First-principles data

DFT (r2SCAN) gives BaWN$_3$ (P1) an E_above_hull of 85 meV per atom, a cohesive energy of the solid of 5.62 eV atom⁻¹, a density ρ of 6.28 g/cm^3 and a spin-orbit-corrected formation energy per atom of -0.734 eV atom⁻¹. DFT (r2SCAN) gives CaBiO(PO$_4$) (P-1) an E_above_hull of 0.0 meV per atom, a cohesive energy of the solid of 5.26 eV atom⁻¹, a density ρ of 5.35 g/cm^3 and a spin-orbit-corrected formation energy per atom of -2.464 eV atom⁻¹. r2SCAN+rVV10 gives C$_{10}$H$_{20}$O$_7$ (P-1) an E_above_hull of 135 meV per atom, a cohesive energy of the solid of 4.41 eV atom⁻¹ and a density ρ of 1.57 g/cm^3. r2SCAN+U gives Ac2ScVO6 (P21/c) an E_above_hull of 5 meV per atom, a density ρ of 8.07 g/cm^3 and a spin-orbit-corrected formation energy per atom of -3.578 eV atom⁻¹. DFT (r2SCAN) predicts that RbLiSi$_2$O$_5$ (P2$_1$) has an E_above_hull of 0.0 meV per atom, a cohesive energy of the solid of 5.68 eV atom⁻¹ and a density ρ of 3.11 g/cm^3. r2SCAN+rVV10 gives C$_2$H$_4$LiN$_5$O$_6$ (C2/c) an E_above_hull of 488 meV per atom, a cohesive energy of the solid of 4.27 eV atom⁻¹ and a density ρ of 1.89 g/cm^3. DFT (r2SCAN) predicts that NaLiTeF$_6$ (P4$_2$nm) has an E_above_hull of 104 meV per atom, a cohesive energy of the solid of 3.69 eV atom⁻¹, a density ρ of 3.72 g/cm^3 and a spin-orbit-corrected formation energy per atom of -2.550 eV atom⁻¹. DFT (r2SCAN) gives orthorhombic LuAlO$_3$ an E_above_hull of 8 meV per atom, a cohesive energy of the solid of 6.90 eV atom⁻¹ and a density ρ of 8.37 g/cm^3. In experiments on LuAlO3 (Pnma), the density is 8.4 g/cm³ (298 K, Ce-activated). r2SCAN+U+rVV10 predicts that CuCoF$_6$ (C2/m) has an E_above_hull of 44 meV per atom and a density ρ of 4.35 g/cm^3. r2SCAN+rVV10 predicts that BiCuSe2 (Pnma) has an E_above_hull of 26 meV per atom, a cohesive energy of the solid of 3.33 eV atom⁻¹, a density ρ of 7.28 g/cm^3 and a spin-orbit-corrected formation energy per atom of -0.260 eV atom⁻¹. In experiments on BiCuSe2 (phase not stated), the formation enthalpy is -105.9 kJ/mol (298 K, EMF). r2SCAN+rVV10 gives LiBiI4 (P2/m) an E_above_hull of 18 meV per atom, a cohesive energy of the solid of 2.45 eV atom⁻¹, a density ρ of 5.35 g/cm^3 and a spin-orbit-corrected formation energy per atom of -0.730 eV atom⁻¹. DFT (r2SCAN) gives Al$_3$BC (P6$_3$/mmc) an E_above_hull of 8 meV per atom, a cohesive energy of the solid of 5.11 eV atom⁻¹ and a density ρ of 2.85 g/cm^3. r2SCAN+U predicts that BiFeIn$_2$O$_6$ (R3) has an E_above_hull of 94 meV per atom, a density ρ of 7.57 g/cm^3 and a spin-orbit-corrected formation energy per atom of -1.595 eV atom⁻¹. DFT (r2SCAN) gives NaSrAlH6 (F-43m) an E_above_hull of 10 meV per atom, a cohesive energy of the solid of 2.66 eV atom⁻¹ and a density ρ of 2.36 g/cm^3. DFT (r2SCAN) gives MgPu$_2$O$_8$ (C2/m) an E_above_hull of 129 meV per atom, a cohesive energy of the solid of 5.18 eV atom⁻¹, a density ρ of 7.52 g/cm^3 and a spin-orbit-corrected formation energy per atom of -2.448 eV atom⁻¹. r2SCAN+U gives MnAl2O4 (Imma) an E_above_hull of 125 meV per atom and a density ρ of 4.16 g/cm^3. When MnAl2O4 (cubic, Fd-3m) is measured, the density is 4.12 g/cm³ (theoretical density). r2SCAN+U gives α-Co$_2$P$_2$O$_7$ an E_above_hull of 0.0 meV per atom and a density ρ of 3.98 g/cm^3. DFT (r2SCAN) predicts that Ca3ScTa3N8 (R-3m) has an E_above_hull of 83 meV per atom, a cohesive energy of the solid of 6.28 eV atom⁻¹, a density ρ of 7.10 g/cm^3 and a spin-orbit-corrected formation energy per atom of -1.447 eV atom⁻¹. r2SCAN+rVV10 gives RbSr$_2$PuBr$_8$ (P2/m) an E_above_hull of 85 meV per atom, a cohesive energy of the solid of 3.82 eV atom⁻¹, a density ρ of 4.18 g/cm^3 and a spin-orbit-corrected formation energy per atom of -2.116 eV atom⁻¹. DFT (r2SCAN) predicts that Ba$_3$NbO$_6$ (P1) has an E_above_hull of 93 meV per atom, a cohesive energy of the solid of 5.82 eV atom⁻¹ and a density ρ of 5.70 g/cm^3. DFT (r2SCAN) gives SrCa$_2$MoN$_4$ (Pbca) an E_above_hull of 0.0 meV per atom, a cohesive energy of the solid of 5.04 eV atom⁻¹ and a density ρ of 4.02 g/cm^3. r2SCAN+rVV10 gives NaBiZnCl$_6$ (P-31c) an E_above_hull of 18 meV per atom, a cohesive energy of the solid of 2.96 eV atom⁻¹, a density ρ of 3.73 g/cm^3 and a spin-orbit-corrected formation energy per atom of -1.435 eV atom⁻¹. r2SCAN+rVV10 predicts that TlGaTe2 (I4/mcm) has an E_above_hull of 0.0 meV per atom, a cohesive energy of the solid of 3.04 eV atom⁻¹, a density ρ of 7.18 g/cm^3 and a spin-orbit-corrected formation energy per atom of -0.404 eV atom⁻¹. r2SCAN+U+rVV10 gives Hg3VO2F6 (C2/m) an E_above_hull of 0.0 meV per atom, a density ρ of 7.87 g/cm^3 and a spin-orbit-corrected formation energy per atom of -1.885 eV atom⁻¹. r2SCAN+U gives cubic perovskite TlMnF$_3$ an E_above_hull of 0.0 meV per atom, a density ρ of 6.88 g/cm^3 and a spin-orbit-corrected formation energy per atom of -2.540 eV atom⁻¹. Measurements on it find a density of 6.79 g/cm³ (cubic perovskite). DFT (r2SCAN) gives Y$_3$ScO$_6$ (R-3) an E_above_hull of 0.0 meV per atom, a cohesive energy of the solid of 7.22 eV atom⁻¹ and a density ρ of 4.80 g/cm^3. r2SCAN+rVV10 predicts that Ba$_3$AgNbS$_6$ (R-3c) has an E_above_hull of 0.0 meV per atom, a cohesive energy of the solid of 4.93 eV atom⁻¹ and a density ρ of 4.75 g/cm^3. r2SCAN+rVV10 predicts that C$_{10}$H$_{15}$Cl$_2$N$_3$Zn (P-1) has an E_above_hull of 159 meV per atom, a cohesive energy of the solid of 4.45 eV atom⁻¹ and a density ρ of 1.70 g/cm^3. r2SCAN+rVV10 predicts that C$_{12}$H$_6$N$_2$S$_3$ (P-1) has an E_above_hull of 272 meV per atom, a cohesive energy of the solid of 5.32 eV atom⁻¹ and a density ρ of 1.65 g/cm^3. DFT (r2SCAN) predicts that Li$_2$Cu$_3$(SeO$_3$)$_2$(SeO$_4$)$_2$ (C2/c) has an E_above_hull of 0.0 meV per atom, a cohesive energy of the solid of 3.82 eV atom⁻¹ and a density ρ of 4.20 g/cm^3. DFT (r2SCAN) gives Pb5HfTi4O15 (Cm) an E_above_hull of 12 meV per atom, a cohesive energy of the solid of 5.85 eV atom⁻¹, a density ρ of 8.26 g/cm^3 and a spin-orbit-corrected formation energy per atom of -2.514 eV atom⁻¹. r2SCAN+U gives BaDyFe$_4$O$_7$ (P2$_1$) (remark: 4f levels left out) an E_above_hull of 45 meV per atom, a density ρ of 5.84 g/cm^3 and a total moment (4f moments not included) of 1 μB per formula unit.